At the DFT (r2SCAN) level, NaAgSe in P4/nmm shows an energy above hull of 0.0 meV/atom, a cohesive energy of 2.90 eV/atom and a density of 5.36 g/cm³.

At the DFT (r2SCAN) level, Rh4CuAl3 intermetallic in No. 47 shows an elastic constant (C44) of 62.6 GPa, an elastic constant (C55) of 124 GPa and an elastic constant (C66) of 127 GPa.

According to DFT (r2SCAN), the calcium nickel silver antimonide Ca2Ni3AgSb4 in No. 115 has a reflectance (450 nm) of 42 %, a reflectance (550 nm) of 29 %, a reflectance (633 nm) of 41 % and a reflectance (650 nm) of 44 %.

At the DFT (r2SCAN) level, Ti6BTe2 in No. 189 shows a resistivity times mean free path along worst axis of 22.1 ×10⁻¹⁶ Ω m² and a spin polarisation of current of 21 %.